First-principles data

crystal	symmetry	functional	result
SrTl2	P63/mmc	r2SCAN meta-GGA	conventional cell volume 188.9 Å³; number of formula units Z 2
orthorhombic CsU2Te6	Immm	DFT (PBE)	cell volume V 667.4 Å³; number of formula units Z 2; volume per atom 37.08 Å³
tetragonal ZrPt8	I4/mmm	HISS	conventional cell volume 277.9 Å³; number of atoms in the cell 18
monoclinic Y2InGaSe	Cm	r2SCAN+SOC	cell volume V (10 atoms) 242.1 Å³
monoclinic MgZn2O3	P21/m	DFT (PBE)	cell volume V 119.7 Å³; number of atoms in the cell 12
orthorhombic Ir3Cu2Zn3	Immm	SevenNet-l3i5 (machine-learned potential)	unit cell volume 216.0 Å³; number of formula units Z 2
Mg(BrO3)2	P21/c	r2SCAN meta-GGA	unit cell volume 287.3 Å³; number of atoms in the cell 18
cubic Rh3TlB	Pm-3m	DFT (PBE)	cell volume (5 atoms) 72.65 Å³; volume per atom 14.53 Å³
trigonal Hf3ZrSe5Te3	P3m1	rVV10	unit cell volume (12 atoms) 333.4 Å³
tetragonal ScSF	P4/nmm	Hartree-Fock+SOC	conventional cell volume 88.34 Å³; number of formula units Z 2; volume per atom 14.72 Å³
orthorhombic Ba3O2(AsO4)	Cmc21	r2SCAN meta-GGA	unit-cell volume (Z = 4) 792.0 Å³
Ba3HfTi2O9	P-3m1	SevenNet-0 (machine-learned potential)	volume of the conventional unit cell (15 atoms) 205.1 Å³
monoclinic LiEuW2O8	P2/c	r2SCAN meta-GGA	cell volume 300.5 Å³; number of formula units Z 2; volume per atom 12.52 Å³
trigonal HfTa3C2	P-3m1	r2SCAN meta-GGA	conventional cell volume 85.26 Å³; number of atoms in the cell 6
rhombohedral Al7Bi3As2Sb2	R3m	DFT (PBEsol)	unit-cell volume (hexagonal axes, Z = 3) 1196 Å³
La4PtCu3	Pmm2	vdW-DF2	volume of the unit cell (Z = 1) 222.8 Å³; volume per atom 27.85 Å³
rhombohedral Ba7Fe5Ge2O20	R-3m	r2SCAN+U	conventional cell volume (hexagonal axes) 1422 Å³; number of atoms in the cell 102; volume per atom 13.94 Å³
orthorhombic Mg3SeS2	Cmcm	r2SCAN+D4	volume of the unit cell 442.2 Å³; number of formula units Z 4; volume per atom 18.43 Å³
hexagonal LiBaP	P63/mmc	HSE06 hybrid DFT	unit cell volume (6 atoms) 152.4 Å³
Y2Cu8Al3Ga	P-4m2	DFT (PBEsol)	unit cell volume 203.0 Å³; number of formula units Z 1; volume per atom 14.50 Å³
rhombohedral LiCo2Al3O8	R3m	PBE+U	volume of the unit cell (hexagonal axes) 400.7 Å³; number of formula units Z 3
Co2Si-type dinickel germanide	-	PET-OMat-S (machine-learned potential)	unit-cell volume (Z = 4) 142.8 Å³
orthorhombic Ba2NiRhP2	Cmc21	r2SCAN meta-GGA	unit cell volume (24 atoms) 566.2 Å³
monoclinic Ce4Ge5Si2	P2/m	r2SCAN meta-GGA	volume of the conventional unit cell (Z = 1) 247.9 Å³
HfTi2Pd4Sb4	I-42m	r2SCAN meta-GGA	volume of the unit cell 476.7 Å³; number of formula units Z 2
Zr2AlC MAX phase	-	r2SCAN meta-GGA	unit cell volume (Z = 2) 139.1 Å³
orthorhombic Pd2Au	Immm	r2SCAN meta-GGA	volume of the unit cell (Z = 2) 94.62 Å³
monoclinic MgBePb4S6	Cm	HSE06 hybrid DFT	unit cell volume (Z = 2) 631.6 Å³
rhombohedral Li16Nb2N8O	R-3	DFT (PBE)	unit-cell volume (hexagonal axes) 787.4 Å³; number of formula units Z 3
CsRbV2N4	F-43m	N12-SX	unit-cell volume (32 atoms) 560.4 Å³
orthorhombic MoFe2B4	Immm	MACE-MPA-0 (machine-learned potential)	cell volume (14 atoms) 114.7 Å³
monoclinic Ba2SrMg3O6	C2	LAK	volume of the conventional unit cell 399.7 Å³; number of formula units Z 2; volume per atom 16.66 Å³